Computed values

Compound; Symmetry; Theory; Remark; Result
orthorhombic Li4C2PN3; Amm2, #38; PET-OMAD-S (machine-learned potential); -; "volume of the unit cell (20 atoms) 287.1 Å³; volume per atom 14.35 Å³"
cubic platinum; Fm-3m, #225; r²SCAN; -; volume of the unit cell (4 atoms) 61.34 Å³
orthorhombic hafnium cobalt silicide HfCoSi2; Pmmm, #47; GGA-PBEsol; -; "volume of the unit cell 54.56 Å³; number of atoms in the cell 4; volume per atom 13.64 Å³"
tetragonal V3In intermetallic; P4/mmm, #123; HSE; -; volume of the unit cell (Z = 1) 59.90 Å³
tetragonal magnesium oxide Mg5O3; P4/nmm, #129; r²SCAN; -; volume of the unit cell (80 atoms) 993.6 Å³
tetragonal Mn2Co intermetallic; I4_1/amd, #141; r²SCAN; "not the ground state; doubtful: it relaxed to a cell whose proportions differ from the given one's by over 8%"; "volume of the unit cell 328.2 Å³; number of formula units Z 8; volume per atom 13.67 Å³"
orthorhombic barium nickel fluoride; Cmc2_1, #36; r2SCAN+U; -; "volume of the unit cell 350.2 Å³; number of atoms in the cell 24"
celsian (barium aluminosilicate); -; GGA-PBEsol; -; volume of the unit cell (Z = 8) 1478 Å³
KZn4As3; P4/mmm; GGA-PBEsol; -; volume of the unit cell (8 atoms) 168.6 Å³
orthorhombic FePt2Ni intermetallic; Pmmm, #47; GGA-PBEsol; -; "volume of the unit cell 52.44 Å³; number of atoms in the cell 4"
orthorhombic chromium titanium molybdenum oxide CrTiMoO6; Cmmm, #65; r2SCAN+U; -; volume of the unit cell (36 atoms) 379.8 Å³
NiAl3; I4/mmm; GGA-PBE; -; "volume of the unit cell 114.1 Å³; number of formula units Z 2; volume per atom 14.26 Å³"
rhombohedral GaInAsSb; R3m, #160; r²SCAN; -; "volume of the unit cell (hexagonal axes) 347.1 Å³; number of formula units Z 3"
tetragonal tin copper oxide SnCuO2; P4/nmm, #129; PBE+D3(BJ); -; "volume of the unit cell 115.2 Å³; number of formula units Z 2"
triclinic mercury gold fluoride HgAuF4; P-1, #2; r²SCAN; -; "volume of the unit cell 209.8 Å³; number of atoms in the cell 12; volume per atom 17.48 Å³"
tetragonal ordered In0.5Al0.5P; I-42d, #122; BEEF-vdW; -; volume of the unit cell (16 atoms) 375.7 Å³
orthorhombic HfTiNi intermetallic; Pnma, #62; SevenNet-l3i5 (machine-learned potential); -; volume of the unit cell (12 atoms) 199.2 Å³
Gd2O3; R-3m; r²SCAN; -; volume of the unit cell (hexagonal axes, Z = 12) 855.0 Å³
Li2MnBr4; I41/amd; r2SCAN+U+rVV10; -; "volume of the unit cell 1304 Å³; number of formula units Z 8"
ZrAu2; I4/mmm; GGA-PBEsol; -; volume of the unit cell (Z = 2) 109.5 Å³
tetragonal strontium gold telluride SrAu2Te2; I4/mmm, #139; GGA-PBEsol; -; volume of the unit cell (Z = 2) 258.8 Å³
orthorhombic calcium lanthanum copper germanide CaLaCuGe3; Fmmm, #69; r²SCAN; -; volume of the unit cell (Z = 8) 1058 Å³
orthorhombic RbBaGaBi2 intermetallic; Cmc2_1, #36; r²SCAN; -; "volume of the unit cell 821.2 Å³; number of atoms in the cell 20"
orthorhombic Nb2Mo2CN3; Pmm2, #25; PET-OMat-S (machine-learned potential); -; volume of the unit cell (Z = 1) 85.48 Å³